Simulation summary

r²SCAN+rVV10 with HSE06 band edges predicts that F on S's site in β-GaS (P63/mmc) (in the growth that favours it most) has a formation energy for E_F in the middle of the band gap of 1.72 eV. r²SCAN with HSE06 band edges gives Li on Cd's site in AgCuCdSiSe4 (I-4) (in the growth that favours it most) a formation energy for E_F in the middle of the band gap of 0.17 eV. r²SCAN with HSE06 band edges gives N on the S site in CdCu2GeSeS3 (Cm) (Wyckoff position 2a at (0.89, 0, 0.75), chemical potentials most favourable to the defect) a formation energy for E_F in the middle of the band gap of 2.63 eV. r²SCAN with HSE06 band edges predicts that F on the O site in BiLuO3 (Pnma) (defect on 8d at 0.18, 0.56, 0.67, under the growth conditions where it forms most easily) (remark: further charges may be stable) has a formation energy for E_F in the middle of the band gap of 0.52 eV. r²SCAN+rVV10 with HSE06 band edges gives As on Ge's site in orthorhombic GeS (Pnma) (in the growth that favours it most) a formation energy for E_F in the middle of the band gap of 1.15 eV. r²SCAN+rVV10 with HSE06 band edges predicts that Ho on the Ag site in NbAg3S4 (P-43m) (under the most favorable growth conditions for the defect) has a formation energy for E_F in the middle of the band gap of 3.49 eV. r²SCAN with HSE06 band edges predicts that Br on the S site in IrSiS (P2_1/c) (under the most favorable growth conditions for the defect) (remark: further charges may be stable) has a formation energy for E_F in the middle of the band gap of 2.02 eV. r²SCAN with HSE06 band edges gives Zr on Sm's site in Pb2SmAl3O8 (Pn-3m) (in the growth that favours it most) (remark: further charges may be stable; The perfect crystal gains by a distortion that a defect or a carrier set off in another calculation, so it is probably unstable at 0 K, and these numbers are for the undistorted form) a formation energy for E_F in the middle of the band gap of 0.10 eV. r²SCAN+rVV10 with HSE06 band edges predicts that Sb on Ga's site in wurtzite GaSb (P63mc) (in the growth that favours it most) (remark: further charges may be stable) has a formation energy for E_F in the middle of the band gap of 1.65 eV. r²SCAN+rVV10 with HSE06 band edges gives Mg on Ga's site in AgCuInGaTe4 (I-4) (in the growth that favours it most) a formation energy for E_F in the middle of the band gap of 0.18 eV. r²SCAN with HSE06 band edges gives a Sr vacancy in Ca4SrP8 (C2/m) (under the most favorable growth conditions for the defect) a formation energy for E_F in the middle of the band gap of 2.14 eV. r²SCAN with HSE06 band edges predicts that Cl on the O site in ZnMgO2 (P3m1) (Wyckoff position 1a at (0, 0, 0.61), chemical potentials most favourable to the defect) has a formation energy for E_F in the middle of the band gap of -0.09 eV. r²SCAN with HSE06 band edges gives a Zr vacancy in ZrHf7O16 (P-1) (under the most favorable growth conditions for the defect) (remark: further charges may be stable) a formation energy for E_F in the middle of the band gap of 2.55 eV. r²SCAN+rVV10 with HSE06 band edges gives Si on the Al site in Al2CuAgTe4 (I-4) (2b (0 0 0.5), allowed μ_i giving the lowest defect E_form) (remark: further charges may be stable) a formation energy for E_F in the middle of the band gap of 0.92 eV. r²SCAN with HSE06 band edges gives P on the C site in 3C-silicon carbide (F-43m) (under the most favorable growth conditions for the defect) (remark: further charges may be stable) a formation energy for E_F in the middle of the band gap of 1.00 eV. r²SCAN with HSE06 band edges predicts that Mg on the Y site in NaYPO4F (C2/m) (under the most favorable growth conditions for the defect) (remark: further charges may be stable) has a formation energy for E_F in the middle of the band gap of 0.35 eV.